Computed values

Within DD-RSH-CAM, a P-for-Si substitution in monoclinic GeSiSe3 [C2/m, No. 12] is found to have a transition level above valence band (+1/-1) of 0.80 eV and a transition level below conduction band (+1/-1) of 0.98 eV.
Within r2SCAN, monoclinic intermetallic Pd5Sn7 [C2, No. 5] is found to have an electrons per atom (filled shells, Pd 4d) of 9.3, a band centre from the Fermi level (filled shells, Pd 4d) of -3.67 eV, an electrons per atom (filled shells, Sn 5s) of 1.5, a band centre from the Fermi level (filled shells, Sn 5s) of -7.40 eV, an electrons per atom (filled shells, Sn 5p) of 2.5 and a band centre from the Fermi level (filled shells, Sn 5p) of -3.50 eV.
monoclinic NiTaO4 (nickel tantalum oxide) [P2/c, No. 13] was studied in r²SCAN+U, where its Curie temperature equals 72 K, its mean field temperature equals 95 K, its Curie Weiss temperature equals 95 K, its magnon bandwidth equals 79 meV, its spin wave stiffness equals 188 meV Å² and its exchange stiffness equals 1.2 pJ/m.
monoclinic Ga2S3 [Cc, No. 9] was studied in HSE06, where its computed band gap equals 2.95 eV. When Ga2S3 (Cc) is measured, the band gap is 2.8 eV.
monoclinic Gd2CuTiO6 (gadolinium copper titanium oxide) [P2_1/m, No. 11] was studied in r²SCAN+U, where its shear modulus equals 77 GPa and its Young's modulus equals 200 GPa.
Within r2SCAN, the (20-3) surface of Y3U2Ru4 [C2/m] is found to have a surface energy of 1.26 J/m².
Within r2SCAN, monoclinic Sr2AlSi (strontium aluminum silicide) [P2_1/m, No. 11] is found to have an absorption of a small sphere in water (400 to 700 nm) of 16 μm²/μm³ and an absorption of a small sphere in water (700 to 1350 nm) of 5.2 μm²/μm³.
Within r2SCAN, rhombohedral Al3Ga3SrBa3O12Te [R3c, No. 161] is found to have a volume of 19.7 Å³ per atom.
Within PBEsol, trigonal Zn3Mg3S4Se2 [P3m1, No. 156] is found to have a lowest optical phonon at the zone centre (negative if imaginary) of 32.09 cm⁻¹, a mean electronic relative permittivity of 5.394, a mean lattice thermal conductivity at 300 K of 9.944 W/(m K), a lattice thermal conductivity across the c axis at 300 K of 12.46 W/(m K), a mean lattice thermal conductivity at 300 K with a single isotope of each element of 10.34 W/(m K) and a long-wavelength refractive index (mean over directions) of 2.322.
Within r²SCAN+rVV10, tetragonal PtCu2P2 (platinum copper phosphide) [I4/mcm, No. 140] is found to have a volume of 14.6 Å³ per atom.
Within GAM, La2Cu2Sn [Cmmm] (remark: doubtful: it includes the strain energy of another functional's geometry) is found to have a formation energy of -0.24 eV per atom.
the MgTe0.1875Se0.8125/ZnTe interface, pseudomorphic on CdS0.0625Se0.9375(001) was studied in HSE06 with spin–orbit coupling, where its electron barrier from the first layer into the second equals 0.255 eV, its hole barrier from the first layer into the second equals -1.259 eV, its computed first layer's gap equals 2.974 eV and its computed second layer's gap equals 1.971 eV.
Zr5AlSb3 [P63/mcm] was studied in r2SCAN, where its rms displacement along one axis at 0 K (Zr) equals 0.036 Å, its rms displacement along one axis at 0 K (Al) equals 0.048 Å and its rms displacement along one axis at 0 K (Sb) equals 0.034 Å.
Pb on Cd2SeTe(001) was studied in r2SCAN, where its interface energy equals 0.29 J/m².
Within r²SCAN+rVV10, a-Nb–Ti–Si–O (14.5 at.% Nb, 14.5 at.% Ti, 1.9 at.% Si and 69.1 at.% O) (remark: a learned potential made the glass; this method failed its lab check; its conductivities tend to be low) is found to have a Allen-Feldman thermal conductivity (600 K) of 1.10 W/(m K).
cubic Ba2FeHfO6 (barium iron hafnium oxide) [Fm-3m, No. 225] was studied in r²SCAN+U, where its volume equals 13.4 Å³ per atom.